DFT-PBEsol gives Lu3O (space group R-3c, rhombohedral) a unit cell volume (hexagonal axes, 24 atoms) of 486.7 Å³.

r2SCAN+U+rVV10 predicts that YCoTiI7 (space group P-1, triclinic) has a unit cell volume of 728.4 Å³ and a number of atoms in the cell of 20.

rev-vdW-DF2 gives HfZr2STe5 (space group Cm, monoclinic) a unit cell volume of 523.2 Å³, a number of formula units Z of 2 and a volume per atom of 29.06 Å³.

r2SCAN+rVV10 predicts that La2Ge3Te5Se5 (space group Pmn21, orthorhombic) has a unit cell volume (Z = 2) of 843.6 Å³ and a volume per atom of 28.12 Å³.

DFT-PBEsol gives α-NbO2 (space group I41/a, tetragonal) a unit cell volume of 1114 Å³, a number of formula units Z of 32 and a volume per atom of 11.60 Å³.

PET-OMat-S (machine-learned potential) predicts that Fe3GaN (space group Pm-3m, cubic) has a unit cell volume (Z = 1) of 51.35 Å³.

DFT-r2SCAN gives Sc2ZnSe (space group Cmcm, orthorhombic) a unit cell volume of 319.0 Å³, a number of atoms in the cell of 16 and a volume per atom of 19.94 Å³.

DFT-r2SCAN gives Fe3Co2Rh3 (space group R-3m, rhombohedral) a unit cell volume (hexagonal axes) of 308.4 Å³ and a number of atoms in the cell of 24.

DFT-PBEsol predicts that Na2GeO2 (space group C2/c, monoclinic) has a unit cell volume of 335.4 Å³ and a number of atoms in the cell of 20.

DFT-PBEsol gives SrRuO3 (space group Imma, orthorhombic) a unit cell volume of 238.5 Å³, a number of formula units Z of 4 and a volume per atom of 11.92 Å³.

DFT-r2SCAN predicts that NaLiTlMgSbSe4 (space group R3m, rhombohedral) has a unit cell volume (hexagonal axes) of 687.1 Å³ and a number of formula units Z of 3.

DFT-r2SCAN predicts that EuCdPb (space group P63mc, hexagonal) has a unit cell volume (6 atoms) of 174.2 Å³ and a volume per atom of 29.03 Å³.

r2SCAN+rVV10 predicts that PbCdF6 (space group R-3) has a unit cell volume (hexagonal axes, 24 atoms) of 355.9 Å³.

r2SCAN+U gives Sr18Co12O35 (space group P1, triclinic) a unit cell volume of 903.5 Å³, a number of formula units Z of 1 and a volume per atom of 13.90 Å³.

r2SCAN+U gives Mn4SnO8 (space group C2/m) a unit cell volume (Z = 2) of 317.7 Å³.

DFT-r2SCAN predicts that CaAgSF (space group Ibca) has a unit cell volume (Z = 8) of 553.0 Å³.